{"formula": "BeAt₂O₆", "sg": "P2₁", "xc": "DFT-r2SCAN", "nearest neighbours (Be–O) [Å]": 1.63, "nearest neighbours (At–O) [Å]": 1.93}
{"formula": "La4RuRh", "sg": "P21/c", "xc": "DFT-r2SCAN", "nearest neighbours (La–Ru) [Å]": 2.82, "nearest neighbours (La–Rh) [Å]": 2.88}